Within HSE, a random solid solution of Y0.9In0.1TaO4 (P2/c) is found to have a calculated electronic band gap Eg with SOC included of 5.60 eV.
the Ni-Ga-Bi compound Ni5GaBi (P4/mmm) was studied in r²SCAN, where its calculated electronic band gap Eg with SOC included equals 0.00 eV.
Within HSE, Y2SnSe (I41/amd) is found to have a calculated electronic band gap Eg with SOC included of 0.00 eV.
Within r²SCAN, the Pt-In-Ga compound PtInGa (Pnma) is found to have a calculated electronic band gap Eg with SOC included of 0.00 eV.
Nb4SnC2Sb (P-6m2) was studied in r²SCAN, where its calculated electronic band gap Eg with SOC included equals 0.00 eV.
Within HSE, FrLi2Te2 (P4/nmm) is found to have a calculated electronic band gap Eg with SOC included of 0.00 eV.
La2GeTe (R-3m) was studied in HSE, where its calculated electronic band gap Eg with SOC included equals 0.00 eV.
Within HSE, a random alloy of AgIn0.633Al0.367O2 (R-3m) is found to have a calculated electronic band gap Eg with SOC included of 1.98 eV, a smallest vertical energy gap at the Brillouin-zone points calculated of 4.35 eV and a calculated bandgap bowing coefficient b of 0.27 eV.